First-principles data

Within DFT-r2SCAN, Al<sub>3</sub>GaRu<sub>6</sub>W<sub>2</sub> in #107 is found to have a unit-cell volume of 332.0 Å³ and a number of formula units Z of 2.
Within DFT-HSE06, SSe<sub>3</sub>Te<sub>2</sub>Y<sub>4</sub> in #5 is found to have a unit cell volume of 632.8 Å³ and a number of formula units Z of 2.
AlAuP<sub>2</sub>Pt<sub>10</sub> in #47 was studied in DFT-PBE, where its unit cell volume equals 219.0 Å³ and its number of atoms in the cell equals 14.
Within DFT-PBEsol, Li in #139 is found to have a volume of the unit cell of 40.41 Å³ and a number of atoms in the cell of 2.
Co<sub>2</sub>RuSi<sub>3</sub>Ta<sub>3</sub> in #51 was studied in DFT-PBE, where its conventional cell volume equals 254.2 Å³ and its number of formula units Z equals 2.
H<sub>4</sub>Ni<sub>3</sub>O<sub>9</sub>Si<sub>2</sub> in #157 was studied in r2SCAN+U+rVV10, where its unit cell volume equals 174.1 Å³ and its number of formula units Z equals 1.
Within MACE-MPA-0 (machine-learned potential), Cd<sub>2</sub>Pb<sub>3</sub>S<sub>5</sub> in #166 is found to have a unit-cell volume (hexagonal axes, 30 atoms) of 729.7 Å³ and a volume per atom of 24.32 Å³.
Within DFT-PBEsol, B2 InRh is found to have a cell volume V of 32.43 Å³, a number of atoms in the cell of 2 and a volume per atom of 16.22 Å³.
Co<sub>2</sub>SnU<sub>2</sub> in #127 was studied in MS0 (remark: doubtful), where its unit cell volume equals 175.3 Å³ and its number of formula units Z equals 2.
Within r2SCANh, Ba<sub>2</sub>O<sub>6</sub>TiZr in #38 is found to have a volume of the conventional unit cell of 279.8 Å³ and a number of atoms in the cell of 20.
RuCuAl6 in Fm-3m was studied in DFT-PBEsol, where its unit-cell volume (Z = 4) equals 456.6 Å³.
Pd<sub>3</sub>Sb<sub>4</sub>Zr<sub>3</sub> in #220 was studied in DFT-r2SCAN, where its volume of the unit cell equals 836.0 Å³, its number of formula units Z equals 4 and its volume per atom equals 20.90 Å³.